{"formula": "AuLaOSe", "sg": "Cmme, orthorhombic", "xc": "r²SCAN", "Fröhlich polaron constant α of conduction electrons": 1.49, "polaron binding energy E_pol (electron) [meV]": 53, "electron effective mass including polaronic renormalisation [m_0]": 1.2, "hole–LO-phonon Fröhlich coupling αh": 0.994, "E_bind of the hole polaron [meV]": 35, "effective mass of the hole polaron [m_0]": 0.43}
{"formula": "SnBaGeO5", "sg": "C2/c, monoclinic", "xc": "r²SCAN", "Fröhlich polaron constant α of conduction electrons": 1.94, "polaron binding energy E_pol (electron) [meV]": 104, "electron effective mass including polaronic renormalisation [m_0]": 0.51, "hole–LO-phonon Fröhlich coupling αh": 6.06, "⟨ħω_LO⟩ [meV]": 52}
{"formula": "3R-tungsten diselenide", "sg": "R3m, rhombohedral", "xc": "r2SCAN+rVV10 and r2SCAN", "Fröhlich polaron constant α of conduction electrons": 0.013, "polaron binding energy E_pol (electron) [meV]": 0.42, "electron effective mass including polaronic renormalisation [m_0]": 0.53, "hole–LO-phonon Fröhlich coupling αh": 0.017, "E_bind of the hole polaron [meV]": 0.53, "effective mass of the hole polaron [m_0]": 0.84}
{"formula": "Ag2Sr5O8", "sg": "I4/mmm, tetragonal", "xc": "r²SCAN", "Fröhlich polaron constant α of conduction electrons": 2.25, "polaron binding energy E_pol (electron) [meV]": 105, "electron effective mass including polaronic renormalisation [m_0]": 1.0, "hole–LO-phonon Fröhlich coupling αh": 4.01, "E_bind of the hole polaron [meV]": 192}
{"formula": "Sn2BF7", "sg": "Pnma, orthorhombic", "xc": "r2SCAN+rVV10 and r2SCAN", "Fröhlich polaron constant α of conduction electrons": 5.61, "⟨ħω_LO⟩ [meV]": 32}
{"formula": "Na3VOS3", "sg": "Pnma", "xc": "r²SCAN", "Fröhlich polaron constant α of conduction electrons": 7.29, "hole–LO-phonon Fröhlich coupling αh": 5.41, "E_bind of the hole polaron [meV]": 183, "⟨ħω_LO⟩ [meV]": 31}
{"formula": "Ca3Ga2N4", "sg": "C2/m", "xc": "r²SCAN", "Fröhlich polaron constant α of conduction electrons": 0.922, "polaron binding energy E_pol (electron) [meV]": 62, "electron effective mass including polaronic renormalisation [m_0]": 0.36, "hole–LO-phonon Fröhlich coupling αh": 1.80, "E_bind of the hole polaron [meV]": 123, "effective mass of the hole polaron [m_0]": 1.8}
{"formula": "Ba2SiP2", "sg": "P21/c, monoclinic", "xc": "r2SCAN+rVV10 and r2SCAN", "Fröhlich polaron constant α of conduction electrons": 0.806, "polaron binding energy E_pol (electron) [meV]": 21, "electron effective mass including polaronic renormalisation [m_0]": 0.51, "hole–LO-phonon Fröhlich coupling αh": 0.971, "E_bind of the hole polaron [meV]": 25, "effective mass of the hole polaron [m_0]": 0.78}
{"formula": "PtGeF6", "sg": "C2/m, monoclinic", "xc": "r2SCAN+rVV10 and r2SCAN", "Fröhlich polaron constant α of conduction electrons": 5.25, "polaron binding energy E_pol (electron) [meV]": 321, "hole–LO-phonon Fröhlich coupling αh": 8.69, "⟨ħω_LO⟩ [meV]": 57}
{"formula": "cesium tetrafluoroberyllate", "sg": "Pnma, orthorhombic", "xc": "r²SCAN", "Fröhlich polaron constant α of conduction electrons": 4.81, "polaron binding energy E_pol (electron) [meV]": 149, "electron effective mass including polaronic renormalisation [m_0]": 1.6, "⟨ħω_LO⟩ [meV]": 29}
{"formula": "zinc succinate", "sg": "C2, monoclinic", "xc": "r²SCAN", "Fröhlich polaron constant α of conduction electrons": 4.93, "polaron binding energy E_pol (electron) [meV]": 238, "hole–LO-phonon Fröhlich coupling αh": 5.66, "⟨ħω_LO⟩ [meV]": 45}
{"formula": "BaCaSe2", "sg": "R-3m", "xc": "r2SCAN+rVV10 and r2SCAN", "Fröhlich polaron constant α of conduction electrons": 1.71, "polaron binding energy E_pol (electron) [meV]": 46, "electron effective mass including polaronic renormalisation [m_0]": 0.58, "hole–LO-phonon Fröhlich coupling αh": 1.91, "E_bind of the hole polaron [meV]": 52, "effective mass of the hole polaron [m_0]": 0.79}
{"formula": "ordered CdTe0.5S0.5", "sg": "P3m1, trigonal", "xc": "r2SCAN+rVV10 and r2SCAN", "Fröhlich polaron constant α of conduction electrons": 0.391, "polaron binding energy E_pol (electron) [meV]": 11, "electron effective mass including polaronic renormalisation [m_0]": 0.12, "hole–LO-phonon Fröhlich coupling αh": 0.913, "E_bind of the hole polaron [meV]": 26, "effective mass of the hole polaron [m_0]": 0.83}
{"formula": "TiO7I2", "sg": "Cmc21, orthorhombic", "xc": "r2SCAN+rVV10 and r2SCAN", "Fröhlich polaron constant α of conduction electrons": 2.53, "polaron binding energy E_pol (electron) [meV]": 187, "electron effective mass including polaronic renormalisation [m_0]": 2.1, "⟨ħω_LO⟩ [meV]": 71}
{"formula": "defect chalcopyrite cadmium thioaluminate", "sg": "I-4, tetragonal", "xc": "r²SCAN", "Fröhlich polaron constant α of conduction electrons": 0.873, "polaron binding energy E_pol (electron) [meV]": 35, "electron effective mass including polaronic renormalisation [m_0]": 0.34, "⟨ħω_LO⟩ [meV]": 40}
{"formula": "NbGaBa2O6", "sg": "Fm-3m, cubic", "xc": "r²SCAN", "Fröhlich polaron constant α of conduction electrons": 3.77, "polaron binding energy E_pol (electron) [meV]": 293, "hole–LO-phonon Fröhlich coupling αh": 3.46, "E_bind of the hole polaron [meV]": 268, "⟨ħω_LO⟩ [meV]": 74}
{"formula": "lithium cyanamide", "sg": "I4/mmm, tetragonal", "xc": "r²SCAN", "Fröhlich polaron constant α of conduction electrons": 2.11, "polaron binding energy E_pol (electron) [meV]": 185, "electron effective mass including polaronic renormalisation [m_0]": 1.2, "hole–LO-phonon Fröhlich coupling αh": 3.05, "E_bind of the hole polaron [meV]": 256, "effective mass of the hole polaron [m_0]": 2.9}
{"formula": "CsLi2O3H3", "sg": "P21/m, monoclinic", "xc": "r²SCAN", "Fröhlich polaron constant α of conduction electrons": 3.46, "polaron binding energy E_pol (electron) [meV]": 166, "electron effective mass including polaronic renormalisation [m_0]": 1.1, "hole–LO-phonon Fröhlich coupling αh": 10.1, "⟨ħω_LO⟩ [meV]": 46}
{"formula": "orthorhombic silicon disulfide", "sg": "Ibam, orthorhombic", "xc": "r2SCAN+rVV10 and r2SCAN", "Fröhlich polaron constant α of conduction electrons": 0.697, "polaron binding energy E_pol (electron) [meV]": 48, "electron effective mass including polaronic renormalisation [m_0]": 1.0, "hole–LO-phonon Fröhlich coupling αh": 0.915, "E_bind of the hole polaron [meV]": 62, "effective mass of the hole polaron [m_0]": 2.0}
{"formula": "ordered MgSnAs0.5P1.5", "sg": "C2, monoclinic", "xc": "r2SCAN+rVV10 and r2SCAN", "Fröhlich polaron constant α of conduction electrons": 0.192, "polaron binding energy E_pol (electron) [meV]": 7.9, "electron effective mass including polaronic renormalisation [m_0]": 0.16, "hole–LO-phonon Fröhlich coupling αh": 0.340, "E_bind of the hole polaron [meV]": 14, "⟨ħω_LO⟩ [meV]": 41}
{"formula": "Ho3NdS6", "sg": "P21/m, monoclinic", "xc": "r²SCAN", "Fröhlich polaron constant α of conduction electrons": 1.55, "polaron binding energy E_pol (electron) [meV]": 59, "electron effective mass including polaronic renormalisation [m_0]": 0.97, "hole–LO-phonon Fröhlich coupling αh": 1.65, "E_bind of the hole polaron [meV]": 63, "effective mass of the hole polaron [m_0]": 1.0}
{"formula": "Sr3Ga3Ge2TaO14", "sg": "P321, trigonal", "xc": "r²SCAN", "Fröhlich polaron constant α of conduction electrons": 2.59, "polaron binding energy E_pol (electron) [meV]": 141, "electron effective mass including polaronic renormalisation [m_0]": 0.78, "⟨ħω_LO⟩ [meV]": 52}